DFT results

compound; symmetry; functional; result
Li6Be3(BO3)4; P-1; r2SCAN shifted to the HSE06 gap; "refractive index at 589 nm (at 37° from b) 1.56; refractive index at 589 nm (along a) 1.61; refractive index at 589 nm (at 18° from c) 1.62"
Li2MnVP2O10H2; P-1, No. 2; r2SCAN+U shifted to the HSE06 gap; "refractive index at 589 nm (at 36° from b) 1.75; refractive index at 589 nm (at 44° from a) 1.87; refractive index at 589 nm (at 13° from c) 2.01"
RbSeBr3; P1; r2SCAN+rVV10 shifted to the HSE06 gap; "refractive index at 589 nm (at 45° from a) 2.30; refractive index at 589 nm (at 16° from c) 2.42; refractive index at 589 nm (at 30° from b) 2.82"
MnRb2SiS4; Fddd, No. 70; r2SCAN+rVV10 shifted to the HSE06 gap; "refractive index at 589 nm (along a) 2.05; refractive index at 589 nm (along b) 1.93; refractive index at 589 nm (along c) 1.92"
SnMnK2F6; R-3, No. 148; r2SCAN+U shifted to the HSE06 gap; "refractive index at 589 nm (across c) 1.65; refractive index at 589 nm (along c) 1.66"
Mg4RbSb3; P4/mmm, No. 123; r2SCAN+rVV10 shifted to the HSE06 gap; "refractive index at 589 nm (across c) 3.33; refractive index at 589 nm (along c) 3.45"
C12H13Br2OP; Cc, No. 9; r2SCAN+rVV10 shifted to the HSE06 gap; "refractive index at 589 nm (at 18° from a) 1.78; refractive index at 589 nm (along b) 1.82; refractive index at 589 nm (at 48° from c) 1.92"
In4Sc2O9; P-3c1, No. 165; r2SCAN shifted to the HSE06 gap; "refractive index at 589 nm (across c) 2.06; refractive index at 589 nm (along c) 2.00"
BaSe2; C2/m; r2SCAN+rVV10 shifted to the HSE06 gap; "refractive index at 589 nm (at 31° from c) 2.80; refractive index at 589 nm (along b) 2.32; refractive index at 589 nm (at 56° from a) 2.69"
K3TaTeSe3; R3m; r2SCAN+rVV10 shifted to the HSE06 gap; "refractive index at 589 nm (across c) 2.40; refractive index at 589 nm (along c) 2.44"
CaLaCrSnO6; Pc; r2SCAN+U shifted to the HSE06 gap; "refractive index at 589 nm (perpendicular to the ab plane) 2.05; refractive index at 589 nm (along b) 2.06; refractive index at 589 nm (along a) 2.07"
TiLi2N2; P-3m1, No. 164; r2SCAN shifted to the HSE06 gap; "refractive index at 589 nm (across c) 3.37; refractive index at 589 nm (along c) 2.72"
C2H8B2F6LiNO; Cmcm; r2SCAN+rVV10 shifted to the HSE06 gap; "refractive index at 589 nm (along a) 1.41; refractive index at 589 nm (along b) 1.42; refractive index at 589 nm (along c) 1.42"
CuCaGe2O6; C2/c, No. 15; r2SCAN shifted to the HSE06 gap; "refractive index at 589 nm (along b) 1.74; refractive index at 589 nm (at 32° from a) 1.75; refractive index at 589 nm (at 52° from c) 1.79"
BePuF5; C2/c; r2SCAN shifted to the HSE06 gap; "refractive index at 589 nm (along b) 1.41; refractive index at 589 nm (at 24° from c) 1.42; refractive index at 589 nm (at 51° from a) 1.47"
SnMgAcBr; R-3m, No. 166; r2SCAN+rVV10 shifted to the HSE06 gap; "refractive index at 589 nm (across c) 4.80; refractive index at 589 nm (along c) 4.32"